Crystal; Space group; Method; Result
BaPdSnSi2; I4mm; OFR2; "volume of the conventional unit cell 220.3 Å³; number of formula units Z 2"
ScZr12In3; P4/mmm; r²SCAN; "unit cell volume 362.1 Å³; number of formula units Z 1"
BAs; P63/mmc; LDA; unit cell volume (4 atoms) 70.22 Å³
In2ZnSiTe4; I-42m; HSE06; "cell volume 486.7 Å³; number of atoms in the cell 16"
niobium arsenide; I41md; PET-MAD-S 1.6+D3(BJ) (machine-learned potential); volume of the unit cell (Z = 4) 138.0 Å³
Co3Si; Pm-3m; HSE06; unit cell volume (Z = 1) 46.19 Å³
TiV3; Fm-3m; PET-MAD-S 1.6 (machine-learned potential); cell volume (Z = 4) 227.1 Å³
Ti4NbC4; I4/m; PBEsol; "unit cell volume 201.9 Å³; number of atoms in the cell 18"
MgScGaSnN4; Pm; PW91; "unit-cell volume 111.8 Å³; number of atoms in the cell 8"
ordered Ba0.5Sr0.5HfO3; Fm-3m; PW91; "conventional cell volume 580.8 Å³; number of atoms in the cell 40; volume per atom 14.52 Å³"
Lu3Sc3Al2N; Fmm2; N12; volume of the conventional unit cell (Z = 4) 742.7 Å³
MgLaCuP2; P3m1; PET-MAD-S 1.6 (machine-learned potential); "volume of the conventional unit cell (Z = 1) 103.3 Å³; volume per atom 20.67 Å³"
Sc3ZrAs4; P4/mmm; r²SCAN; volume of the unit cell (Z = 1) 163.3 Å³
Sc5CS5; C2/m; r²SCAN; unit cell volume (Z = 2) 398.9 Å³
Ta2NbC3; P-3m1; r2SCAN+D3(BJ); "volume of the unit cell (Z = 1) 66.29 Å³; volume per atom 11.05 Å³"
K2CoBr2Cl4; C2/m; r2SCAN+U+rVV10; "unit cell volume 455.2 Å³; number of formula units Z 2"
ZrVW2N2; Amm2; optPBE-vdW; "volume of the conventional unit cell 156.5 Å³; number of atoms in the cell 12; volume per atom 13.04 Å³"
RbEr2Cu3Se5; Cmcm; r²SCAN; "volume of the conventional unit cell 999.2 Å³; number of formula units Z 4"
NiFe2Co; P-6m2; PET-OMat-S (machine-learned potential); volume of the unit cell (Z = 1) 44.81 Å³
SiGe; R-3m; LDA; "cell volume V (hexagonal axes) 495.2 Å³; number of formula units Z 12; volume per atom 20.63 Å³"
NiVO4; C2/m; CHGNet 0.3.0 (machine-learned potential); unit cell volume (Z = 4) 282.4 Å³
Ta7O15; I-4m2; r2SCAN+rVV10; "unit-cell volume 547.4 Å³; number of formula units Z 2"
InGaP2; P3m1; PET-MAD-S 1.6 (machine-learned potential); "unit-cell volume (4 atoms) 91.82 Å³; volume per atom 22.96 Å³"
NiCu2Al; F-43m; PBE; cell volume V (Z = 4) 194.5 Å³
BaZn2InSn; P4/nmm; r2SCAN+SOC; unit cell volume (10 atoms) 253.5 Å³
GaAlAs2; Cm; PET-MAD-S 1.6+D3(BJ) (machine-learned potential); "unit-cell volume 360.8 Å³; number of formula units Z 4"
Zr6CrAs2; P-62m; MS-PBEl; volume of the unit cell (9 atoms) 175.8 Å³
Mo12SnPb3; Fm-3; PET-OMat-S (machine-learned potential); "unit cell volume (Z = 4) 1096 Å³; volume per atom 17.13 Å³"
AlPSe; P21/m; MACE-MPA-0+D3(BJ) (machine-learned potential); "unit cell volume 141.7 Å³; number of formula units Z 2"
AgIn3P2Se2; P-4m2; r²SCAN; cell volume V (Z = 1) 214.9 Å³
ordered CuGa0.5Al0.5Se2; I-4; r²SCAN; "unit-cell volume 346.9 Å³; number of atoms in the cell 16"
SrCuPu2N4; Cmcm; r²SCAN; cell volume V (32 atoms) 465.6 Å³